Calculated properties

formula, space group, theory, remark, result
Ca1 N6 Ti4, No. 63, r²SCAN, -, cell volume (Z = 4) 466.4 Å³
Cr1 O4 P1, No. 65, r2SCAN+U, -, volume of the conventional unit cell 102.6 Å³; number of formula units Z 2; volume per atom 8.550 Å³
Au2 F8 Pb1, No. 2, r2SCAN+rVV10, -, unit cell volume (11 atoms) 153.2 Å³
Ag2 F9 K3 Mg1, No. 123, r²SCAN, -, unit cell volume 226.1 Å³; number of formula units Z 1
Co3 Zn4, No. 166, HISS, "doubtful: the cells may differ in a second way, such as a distortion that only some of them made, so their differences needn't come from the stated change", "cell volume (hexagonal axes, Z = 3) 285.6 Å³"
ScBi2FeO6, R3, PET-OMat-S (machine-learned potential), -, "conventional cell volume (hexagonal axes, Z = 3) 403.9 Å³"
C28H16N2, No. 15, rVV10, doubtful: the cell isn't fully relaxed, cell volume (184 atoms) 1837 Å³
Mg30 Sn1 Te32, No. 215, r2SCAN+rVV10, -, conventional cell volume 2123 Å³; number of formula units Z 1
As1 P1 Si1 Zn1, No. 160, SevenNet-l3i5 (machine-learned potential), -, "conventional cell volume (hexagonal axes, 12 atoms) 255.7 Å³"
3R-MoSe2, -, r2SCAN+D3(BJ), -, unit cell volume (hexagonal axes) 184.1 Å³; number of formula units Z 3
Cl8 Hg2 Pu1, No. 2, r2SCAN+rVV10, -, volume of the conventional unit cell 301.9 Å³; number of atoms in the cell 11
In1 Ti3, No. 221, revTPSS, -, volume of the unit cell 69.46 Å³; number of atoms in the cell 4
Ba7 Bi3 K1 Te3, No. 146, r2SCAN+rVV10, -, unit-cell volume (hexagonal axes) 1740 Å³; number of atoms in the cell 42
Cl1 Ga1 Se1, No. 11, rVV10, -, unit cell volume 157.3 Å³; number of formula units Z 2
Ge1 N3 Sr3, No. 148, r2SCAN+rVV10, -, unit cell volume (hexagonal axes) 785.0 Å³; number of atoms in the cell 42
Hf1 Si2 Zr1, No. 11, CHGNet 0.3.0 (machine-learned potential), -, cell volume V (8 atoms) 139.5 Å³; volume per atom 17.44 Å³
NiAgAl3, P3m1, PBE, -, unit-cell volume (Z = 3) 238.5 Å³; volume per atom 15.90 Å³
Ge1 Si7, No. 215, PBEsol, -, volume of the unit cell (8 atoms) 162.7 Å³
N2 O2 Pt1, No. 166, rev-vdW-DF2, -, volume of the unit cell (hexagonal axes) 206.4 Å³; number of atoms in the cell 15
Cu1 Ta2, No. 139, PET-OMat-S (machine-learned potential), -, conventional cell volume (6 atoms) 97.47 Å³
Au2 In1 Sb1, No. 6, PBEsol, -, unit cell volume (4 atoms) 85.41 Å³
Cs2AgCl3, Pnma, r2SCAN+rVV10, -, cell volume (Z = 4) 808.1 Å³
RhAl4, R-3m, PBE, -, volume of the unit cell (hexagonal axes) 236.0 Å³; number of formula units Z 3
Ni1 Si2 Y1 Zn1, No. 119, mBEEF, -, cell volume V 155.5 Å³; number of formula units Z 2
δ-CsPbI3, Pnma, AM05, -, volume of the conventional unit cell 940.0 Å³; number of formula units Z 4
K2 La1 S4 Sm1, No. 10, r2SCAN+rVV10, -, unit cell volume 221.2 Å³; number of formula units Z 1
Be3 Ni2 Si1, No. 164, PBE, -, conventional cell volume (6 atoms) 56.82 Å³; volume per atom 9.470 Å³
Cu3 P1 S1 Se3, No. 8, PET-OMat-S (machine-learned potential), -, unit cell volume (16 atoms) 321.2 Å³
Ac1 La1 Se1 Te3 Tl2, No. 6, r²SCAN, -, unit cell volume (Z = 1) 305.9 Å³
Al5 Rh2 Ti1, No. 10, PBEsol, -, volume of the unit cell (Z = 1) 116.3 Å³
Cd1 Mg3 S3 Se1, No. 38, MS2, -, unit cell volume 384.2 Å³; number of formula units Z 2
H6 La1 Na1 Os1, No. 216, r²SCAN, -, cell volume (36 atoms) 393.4 Å³